Calculated properties

Calculations on plutonium manganese beryllium hydride (PuMnBe₂H₈) (P3̄1m, trigonal) with r2SCAN yield a principal EFG component V_zz at the Mn site of 2.91 ×10²¹ V/m², an EFG asymmetry parameter η at the Mn site of 0.46, a Mn NQCC (absolute value) of 23.2 MHz, a maximum manganese nuclear quadrupole resonance (NQR) frequency of 6.70 MHz, a principal EFG component V_zz at the Be site of 0.60 ×10²¹ V/m² and an EFG asymmetry parameter η at the Be site of 0.03.